At the SevenNet-l3i5 (machine-learned potential) level, triclinic W2NbMo (space group P-1) shows a cell volume (8 atoms) of 132.0 Å³.
At the HISS level, hexagonal Sr2Si3Al (space group P-6m2) shows a cell volume (6 atoms) of 141.6 Å³.
According to r2SCAN meta-GGA, trigonal NaLiZrF6 (space group P312) has a cell volume (9 atoms) of 118.9 Å³.
At the DFT (PBEsol) level, GaAlP2 (space group R3m) shows a cell volume (hexagonal axes) of 243.6 Å³, a number of atoms in the cell of 12 and a volume per atom of 20.30 Å³.